rubidium scandium oxide RbScO2 (P63/mmc, No. 194), 600 K
functional: r²SCAN
median mean free path Λ of thermal energy carriers: 7.3 nm
median speed of heat-carrying phonons: 3.5 km s⁻¹
median phonon lifetime (heat-carrying modes): 2.9 ps

magnesium zinc oxide Mg2ZnO3 (P-3m1, No. 164), 300 K
functional: r²SCAN
median mean free path Λ of thermal energy carriers: 13 nm
median speed of heat-carrying phonons: 4.4 km s⁻¹
median phonon lifetime (heat-carrying modes): 3.9 ps

copper cobalt palladium oxide CuCoPdO4 (Imma, No. 74), 300 K
functional: r2SCAN+U
median mean free path Λ of thermal energy carriers: 95 nm
median speed of heat-carrying phonons: 3.2 km s⁻¹
median phonon lifetime (heat-carrying modes): 26 ps

ScVSbO6 (C2/c), at 300 K
functional: r2SCAN+U
median mean free path Λ of thermal energy carriers: 41 nm
median speed of heat-carrying phonons: 3.6 km s⁻¹
median phonon lifetime (heat-carrying modes): 8.2 ps

antiperovskite Sr3SbN (Pm-3m, No. 221), 300 K
functional: r2SCAN+rVV10
median mean free path Λ of thermal energy carriers: 4.8 nm
median speed of heat-carrying phonons: 2.1 km s⁻¹
median phonon lifetime (heat-carrying modes): 3.3 ps

thorium copper phosphide ThCu2P2 (P-3m1, No. 164), 600 K
functional: r²SCAN
median mean free path Λ of thermal energy carriers: 18 nm
median speed of heat-carrying phonons: 2.3 km s⁻¹
median phonon lifetime (heat-carrying modes): 7.8 ps

dolomite-type SrSn(BO3)2 (R-3, No. 148), 300 K
functional: r²SCAN
median mean free path Λ of thermal energy carriers: 42 nm
median speed of heat-carrying phonons: 3.0 km s⁻¹
median phonon lifetime (heat-carrying modes): 11 ps

strontium zirconium nitride Sr4ZrN4 (P-1, No. 2), 600 K
functional: r²SCAN
median mean free path Λ of thermal energy carriers: 12 nm
median speed of heat-carrying phonons: 2.6 km s⁻¹
median phonon lifetime (heat-carrying modes): 4.0 ps

thallium silver uranium selenide TlAgUSe3 (Cmcm, No. 63), 300 K
functional: r2SCAN+rVV10
median mean free path Λ of thermal energy carriers: 3.9 nm
median speed of heat-carrying phonons: 1.2 km s⁻¹
median phonon lifetime (heat-carrying modes): 3.5 ps

barium gold oxide Ba5Au2O8 (I4/mmm, No. 139), 600 K
functional: r²SCAN
median mean free path Λ of thermal energy carriers: 2.9 nm
median speed of heat-carrying phonons: 2.0 km s⁻¹
median phonon lifetime (heat-carrying modes): 1.7 ps

Mg2Si5N8 (Cc, No. 9), 600 K
functional: r²SCAN
median mean free path Λ of thermal energy carriers: 69 nm
median speed of heat-carrying phonons: 5.6 km s⁻¹
median phonon lifetime (heat-carrying modes): 7.4 ps

gadolinium oxybromide (P4/nmm, No. 129), 600 K
functional: r2SCAN+rVV10
median mean free path Λ of thermal energy carriers: 9.1 nm
median speed of heat-carrying phonons: 2.5 km s⁻¹
median phonon lifetime (heat-carrying modes): 3.8 ps

manganese phosphorus triselenide (C2/m, No. 12), 600 K
functional: r2SCAN+rVV10
median mean free path Λ of thermal energy carriers: 22 nm
median speed of heat-carrying phonons: 2.2 km s⁻¹
median phonon lifetime (heat-carrying modes): 9.0 ps

MnAl2TeO8 (Cmmm, No. 65), 300 K
functional: r2SCAN+U
median mean free path Λ of thermal energy carriers: 85 nm
median speed of heat-carrying phonons: 4.7 km s⁻¹
median phonon lifetime (heat-carrying modes): 16 ps

copper zinc manganese sulfide CuZn2MnS4 (I-42m, No. 121), 300 K
functional: r²SCAN
median mean free path Λ of thermal energy carriers: 190 nm
median speed of heat-carrying phonons: 2.6 km s⁻¹
median phonon lifetime (heat-carrying modes): 73 ps

rhombohedral barium titanate (R3m, No. 160), 300 K
functional: r²SCAN
median mean free path Λ of thermal energy carriers: 31 nm
median speed of heat-carrying phonons: 3.5 km s⁻¹
median phonon lifetime (heat-carrying modes): 8.0 ps

MoMn2P12 (C2/c), at 300 K
functional: r²SCAN
median mean free path Λ of thermal energy carriers: 100 nm
median speed of heat-carrying phonons: 4.8 km s⁻¹
median phonon lifetime (heat-carrying modes): 20 ps

ordered MgSe0.75S0.25 (Pm-3m, No. 221), 300 K
functional: r²SCAN
median mean free path Λ of thermal energy carriers: 430 nm
median speed of heat-carrying phonons: 3.3 km s⁻¹
median phonon lifetime (heat-carrying modes): 160 ps

LaSbO4 (P21/c), at 300 K
functional: r²SCAN
median mean free path Λ of thermal energy carriers: 19 nm
median speed of heat-carrying phonons: 2.1 km s⁻¹
median phonon lifetime (heat-carrying modes): 8.7 ps

ordered GaAs0.875P0.125 (F-43m, No. 216), 300 K
functional: r²SCAN
median mean free path Λ of thermal energy carriers: 320 nm
median speed of heat-carrying phonons: 2.6 km s⁻¹
median phonon lifetime (heat-carrying modes): 110 ps

strontium bismuth nickel oxide Sr2BiNiO6 (I4/m, No. 87), 300 K
functional: r2SCAN+U
median mean free path Λ of thermal energy carriers: 6.7 nm
median speed of heat-carrying phonons: 2.4 km s⁻¹
median phonon lifetime (heat-carrying modes): 2.8 ps

zirconium palladium antimonide Zr3Pd3Sb4 (I-43d, No. 220), 600 K
functional: r²SCAN
median mean free path Λ of thermal energy carriers: 15 nm
median speed of heat-carrying phonons: 2.2 km s⁻¹
median phonon lifetime (heat-carrying modes): 6.2 ps

calcium tantalum oxide Ca3Ta2O8 (I41/a, No. 88), 300 K
functional: r²SCAN
median mean free path Λ of thermal energy carriers: 18 nm
median speed of heat-carrying phonons: 3.0 km s⁻¹
median phonon lifetime (heat-carrying modes): 5.6 ps

NaFe2(HPO4)(PO4) (P-1, No. 2), 300 K
functional: r2SCAN+U
median mean free path Λ of thermal energy carriers: 11 nm
median speed of heat-carrying phonons: 2.4 km s⁻¹
median phonon lifetime (heat-carrying modes): 4.5 ps

La2CrSbO7 (Imma, No. 74), 600 K
functional: r2SCAN+U
median mean free path Λ of thermal energy carriers: 12 nm
median speed of heat-carrying phonons: 3.2 km s⁻¹
median phonon lifetime (heat-carrying modes): 3.2 ps

Zr2Se3S (Pmn21), at 600 K
functional: r2SCAN+rVV10
median mean free path Λ of thermal energy carriers: 22 nm
median speed of heat-carrying phonons: 2.6 km s⁻¹
median phonon lifetime (heat-carrying modes): 11 ps

ordered Hf0.5Zr0.5GeO4 (I-4m2, No. 119), 600 K
functional: r²SCAN
median mean free path Λ of thermal energy carriers: 18 nm
median speed of heat-carrying phonons: 3.4 km s⁻¹
median phonon lifetime (heat-carrying modes): 5.0 ps

Se2S (C2), at 300 K
functional: r2SCAN+rVV10
median mean free path Λ of thermal energy carriers: 11 nm
median speed of heat-carrying phonons: 1.9 km s⁻¹
median phonon lifetime (heat-carrying modes): 5.2 ps

LaAsP4 (P21/m), at 600 K
functional: r²SCAN
median mean free path Λ of thermal energy carriers: 25 nm
median speed of heat-carrying phonons: 2.5 km s⁻¹
median phonon lifetime (heat-carrying modes): 8.2 ps

strontium zirconium selenide (Pnma, No. 62), 600 K
functional: r2SCAN+rVV10
median mean free path Λ of thermal energy carriers: 4.5 nm
median speed of heat-carrying phonons: 2.0 km s⁻¹
median phonon lifetime (heat-carrying modes): 2.4 ps

ordered W0.5Mo0.5Se1.5S0.5 (P3m1, No. 156), 600 K
functional: r2SCAN+rVV10
median mean free path Λ of thermal energy carriers: 94 nm
median speed of heat-carrying phonons: 2.8 km s⁻¹
median phonon lifetime (heat-carrying modes): 25 ps

Ca2RhZrO6 (P21/c), at 300 K
functional: r²SCAN
median mean free path Λ of thermal energy carriers: 42 nm
median speed of heat-carrying phonons: 3.7 km s⁻¹
median phonon lifetime (heat-carrying modes): 10 ps